Q: What does r²SCAN+rVV10 give for Rb2CeSc2S6 [C2/m] (at 300 K)?
A: The a-axis lattice thermal conductivity of a single 100 nm grain is 1.9 W/m-K, the b-axis lattice thermal conductivity of a single 100 nm grain is 1.9 W/m-K and the κL ∥ c (within one 100 nm grain) is 1.1 W/m-K.

Task: estimate the r²SCAN+U result for trigonal DyCrTeO6 [P-31c, no. 163] (300 K).
Answer: a-axis lattice thermal conductivity of a single 100 nm grain 7.7 W/m-K, b-axis lattice thermal conductivity of a single 100 nm grain 7.7 W/m-K and κL ∥ c (within one 100 nm grain) 6.1 W/m-K

Task: estimate the r²SCAN+rVV10 result for Ag2In2TeSe3 [C2] (at 300 K).
Answer: a-axis lattice thermal conductivity of a single 100 nm grain 0.58 W/m-K, b-axis lattice thermal conductivity of a single 100 nm grain 0.52 W/m-K and κL ∥ c (within one 100 nm grain) 0.57 W/m-K

Q: What does r²SCAN+rVV10 give for ZrTiS6 [Pm] (at 600 K)?
A: The a-axis lattice thermal conductivity of a single 100 nm grain is 2.5 W/m-K, the b-axis lattice thermal conductivity of a single 100 nm grain is 4.3 W/m-K and the κL ∥ c (within one 100 nm grain) is 0.51 W/m-K.

Task: estimate the r²SCAN+U result for rhombohedral ZnNiFe4O8 [R3m, no. 160] (300 K).
Answer: a-axis lattice thermal conductivity of a single 100 nm grain 8.7 W/m-K, b-axis lattice thermal conductivity of a single 100 nm grain 8.7 W/m-K and κL ∥ c (within one 100 nm grain) 8.1 W/m-K

Task: estimate the r²SCAN+U result for tetragonal MgFeCrO4 [P4122, no. 91] (600 K).
Answer: a-axis lattice thermal conductivity of a single 100 nm grain 8.4 W/m-K, b-axis lattice thermal conductivity of a single 100 nm grain 8.4 W/m-K and κL ∥ c (within one 100 nm grain) 8.8 W/m-K

Q: What does r²SCAN+rVV10 give for monoclinic Bi2In4S9 [P21/m, no. 11] (300 K)?
A: The a-axis lattice thermal conductivity of a single 100 nm grain is 0.42 W/m-K, the b-axis lattice thermal conductivity of a single 100 nm grain is 1.4 W/m-K and the κL ∥ c (within one 100 nm grain) is 0.46 W/m-K.

Q: What does DFT-r2SCAN give for rhombohedral CsMgH3 [R-3m, no. 166] (300 K)?
A: The a-axis lattice thermal conductivity of a single 100 nm grain is 2.6 W/m-K, the b-axis lattice thermal conductivity of a single 100 nm grain is 2.6 W/m-K and the κL ∥ c (within one 100 nm grain) is 2.5 W/m-K.

Task: estimate the DFT-r2SCAN result for Ba2RhO4 [I41/acd] (at 300 K) (remark: metallic, and in good metals electrons carry most of the heat; the lattice part leaves out scattering by electrons, so may be too high).
Answer: a-axis lattice thermal conductivity of a single 100 nm grain 2.5 W/m-K, b-axis lattice thermal conductivity of a single 100 nm grain 2.5 W/m-K and κL ∥ c (within one 100 nm grain) 1.2 W/m-K

Q: What does r²SCAN+rVV10 give for hexagonal KSnSb [P63mc, no. 186] (600 K)?
A: The a-axis lattice thermal conductivity of a single 100 nm grain is 0.92 W/m-K, the b-axis lattice thermal conductivity of a single 100 nm grain is 0.92 W/m-K and the κL ∥ c (within one 100 nm grain) is 0.64 W/m-K.

Task: estimate the DFT-r2SCAN result for orthorhombic HfSnO4 [Cmmm, no. 65] (300 K).
Answer: a-axis lattice thermal conductivity of a single 100 nm grain 14 W/m-K, b-axis lattice thermal conductivity of a single 100 nm grain 13 W/m-K and κL ∥ c (within one 100 nm grain) 26 W/m-K

Q: What does r²SCAN+rVV10 give for monoclinic PdS2 [C2/m, no. 12] (300 K)?
A: The a-axis lattice thermal conductivity of a single 100 nm grain is 0.68 W/m-K, the b-axis lattice thermal conductivity of a single 100 nm grain is 23 W/m-K and the κL ∥ c (within one 100 nm grain) is 8.9 W/m-K.

Q: What does DFT-r2SCAN give for tetragonal CaCuF4 [I4/mcm, no. 140] (600 K)?
A: The a-axis lattice thermal conductivity of a single 100 nm grain is 2.2 W/m-K, the b-axis lattice thermal conductivity of a single 100 nm grain is 2.2 W/m-K and the κL ∥ c (within one 100 nm grain) is 2.3 W/m-K.

Task: estimate the r²SCAN+U result for triclinic MgMo2O2(PO4)2 [P-1, no. 2] (300 K).
Answer: a-axis lattice thermal conductivity of a single 100 nm grain 3.7 W/m-K, b-axis lattice thermal conductivity of a single 100 nm grain 6.5 W/m-K and κL ∥ c (within one 100 nm grain) 4.1 W/m-K

Task: estimate the DFT-r2SCAN result for monoclinic KYW2O8 (600 K).
Answer: a-axis lattice thermal conductivity of a single 100 nm grain 1.4 W/m-K, b-axis lattice thermal conductivity of a single 100 nm grain 1.1 W/m-K and κL ∥ c (within one 100 nm grain) 1.9 W/m-K

Q: What does r²SCAN+U give for rhombohedral BaMn(BO3)2 [R-3, no. 148] (600 K)?
A: The a-axis lattice thermal conductivity of a single 100 nm grain is 3.5 W/m-K, the b-axis lattice thermal conductivity of a single 100 nm grain is 3.5 W/m-K and the κL ∥ c (within one 100 nm grain) is 1.1 W/m-K.

Task: estimate the r²SCAN+rVV10 result for monoclinic ZrSeS2 [P21/m, no. 11] (300 K).
Answer: a-axis lattice thermal conductivity of a single 100 nm grain 5.4 W/m-K, b-axis lattice thermal conductivity of a single 100 nm grain 13 W/m-K and κL ∥ c (within one 100 nm grain) 0.76 W/m-K

Q: What does r²SCAN+rVV10 give for monoclinic Mg2ZnTe3 [Cc, no. 9] (300 K)?
A: The a-axis lattice thermal conductivity of a single 100 nm grain is 4.0 W/m-K, the b-axis lattice thermal conductivity of a single 100 nm grain is 3.5 W/m-K and the κL ∥ c (within one 100 nm grain) is 4.1 W/m-K.

Q: What does r²SCAN+rVV10 give for monoclinic NiSiSe3 [C2/m, no. 12] (600 K)?
A: The a-axis lattice thermal conductivity of a single 100 nm grain is 0.38 W/m-K, the b-axis lattice thermal conductivity of a single 100 nm grain is 9.5 W/m-K and the κL ∥ c (within one 100 nm grain) is 0.46 W/m-K.

Task: estimate the r²SCAN+U+rVV10 result for hexagonal CsCoCl3 [P63/mmc, no. 194] (300 K).
Answer: a-axis lattice thermal conductivity of a single 100 nm grain 0.73 W/m-K, b-axis lattice thermal conductivity of a single 100 nm grain 0.73 W/m-K and κL ∥ c (within one 100 nm grain) 2.7 W/m-K

Q: What does DFT-r2SCAN give for GdZnAsO [P4/nmm] (at 600 K)?
A: The a-axis lattice thermal conductivity of a single 100 nm grain is 3.2 W/m-K, the b-axis lattice thermal conductivity of a single 100 nm grain is 3.2 W/m-K and the κL ∥ c (within one 100 nm grain) is 0.86 W/m-K.

Q: What does DFT-r2SCAN give for rhombohedral NaSmS2 [R-3m, no. 166] (600 K)?
A: The a-axis lattice thermal conductivity of a single 100 nm grain is 1.8 W/m-K, the b-axis lattice thermal conductivity of a single 100 nm grain is 1.8 W/m-K and the κL ∥ c (within one 100 nm grain) is 0.62 W/m-K.

Q: What does DFT-r2SCAN give for orthorhombic CaMg2CrN4 [Pmn21, no. 31] (600 K)?
A: The a-axis lattice thermal conductivity of a single 100 nm grain is 4.4 W/m-K, the b-axis lattice thermal conductivity of a single 100 nm grain is 2.8 W/m-K and the κL ∥ c (within one 100 nm grain) is 3.9 W/m-K.

Q: What does DFT-r2SCAN give for monoclinic Ca2MgRuO6 [P21/c, no. 14] (300 K)?
A: The a-axis lattice thermal conductivity of a single 100 nm grain is 3.7 W/m-K, the b-axis lattice thermal conductivity of a single 100 nm grain is 3.7 W/m-K and the κL ∥ c (within one 100 nm grain) is 4.2 W/m-K.